When ScRhZn (Cmcm) is calculated with r²SCAN, the modulus of rigidity (G) is 45.7 GPa, the elastic modulus (E) is 122 GPa, the transverse contraction ratio is 0.34, the calculated density is 7.14 g/cc, the B is 125 GPa and the universal anisotropy index A^U is 0.27.
When inverse spinel copper(II) gallate (Imma) is calculated with HSE06, the maximum absolute site-projected moment within Cu spheres is 0.76 μ_B and the maximum absolute site-projected moment within O spheres is 0.11 μ_B.
When TiNiGa deposited on GaAs (110) is calculated with r²SCAN with HSE06 band edges (remark: this method failed its lab check), the n-SBH is 0.48 eV and the p-SBH is 0.74 eV.
When the (100) surface of Mg3CdO4 (Pmn21) (ending in MgCdO2 over O, from the bulk band edges) is calculated with HSE06, the E_vac − E_VBM is 6.60 eV.